Simulation summary

Task: estimate the r2SCAN result for YScTi₂V₂Ir₄ (space group #21).
Answer: unit-cell volume 363.0 Å³ and number of atoms in the cell 20

Q: What does r2SCAN give for Zr₃GeSn₂ (space group #8)?
A: The unit-cell volume (12 atoms) is 263.4 Å³ and the volume per atom is 21.95 Å³.

Q: What does revPBE+D3 give for 3R-ZrCl2 (space group R3m)?
A: The unit-cell volume (hexagonal axes, Z = 3) is 184.8 Å³.

Task: estimate the r2SCAN+U result for KNiO₂ (space group #33).
Answer: unit-cell volume (Z = 4) 241.4 Å³

Task: estimate the MEAM (force field) result for Fe₂Co (space group #139).
Answer: unit-cell volume (6 atoms) 69.88 Å³

Task: estimate the r2SCAN+U result for MnGa₂O₄ (space group #74).
Answer: unit-cell volume (28 atoms) 299.0 Å³

Q: What does r2SCAN+SOC give for Pd4AuSn (space group C2)?
A: The unit-cell volume (Z = 2) is 193.0 Å³.

Task: estimate the r2SCAN result for SrGa₅ (space group #191).
Answer: unit-cell volume (6 atoms) 125.3 Å³ and volume per atom 20.89 Å³

Q: What does PET-MAD-S 1.6 (machine-learned potential) give for Cd₆Hg₂MgZnTe₁₀ (space group #6)?
A: The unit-cell volume is 688.0 Å³ and the number of formula units Z is 1.

Q: What does PBEsol+U give for NaLuTe₂ (space group #166)?
A: The unit-cell volume (hexagonal axes, 12 atoms) is 356.9 Å³ and the volume per atom is 29.74 Å³.

Q: What does MACE-MPA-0+D3(BJ) (machine-learned potential) give for La₂S₂BrI (space group #25) (remark: doubtful: it relaxed to a cell whose proportions differ from the given one's by over 8%)?
A: The unit-cell volume is 207.0 Å³ and the number of formula units Z is 1.

Q: What does optB86b-vdW give for SrNiCu₂ (space group #166)?
A: The unit-cell volume (hexagonal axes, Z = 3) is 227.4 Å³ and the volume per atom is 18.95 Å³.

Task: estimate the r2SCAN result for BaZn₂O₃ (space group #36).
Answer: unit-cell volume 358.6 Å³ and number of formula units Z 4

Task: estimate the PBE+U result for CsMnTlO₃ (space group #63).
Answer: unit-cell volume 489.8 Å³ and number of atoms in the cell 24

Task: estimate the r2SCANh result for LaWN3 (space group R3c).
Answer: unit-cell volume (hexagonal axes) 387.3 Å³ and number of atoms in the cell 30

Task: estimate the rev-vdW-DF2 result for Mg2Sc2S3Te2 (space group P-3m1).
Answer: unit-cell volume 232.3 Å³ and number of atoms in the cell 9